Q: What does r²SCAN give for HfTa7O20 (P1)?
A: The unit cell volume (Z = 1) is 341.3 Å³.